Simulation summary

- YScNi2Zn (space group Imm2): DFT-r2SCAN volume per atom 17.0 Å³ per atom
- ScPd2Si3 (space group C2/m): DFT-r2SCAN calculated energy band gap 0.00 eV
- body-centered cubic Nb(110)/bixbyite Gd2O3(110): r²SCAN+rVV10 d_min (film–substrate) 2.02 Å, interfacial dipole 3.11 eV
- Ba3FeRhO6 (space group R-3c), at 600 K: r²SCAN+U κL 2.6 W m-1 K-1, lattice thermal conductivity without isotope scattering 2.6 W m-1 K-1, κL at 100 nm grain size 2.2 W m-1 K-1, thermal diffusivity α (lattice only) 0.99 mm²/s, CV per unit volume 2.63 MJ/(m³ K), mode-heat-capacity-weighted average anharmonic linewidth as a percentage of frequency 5.5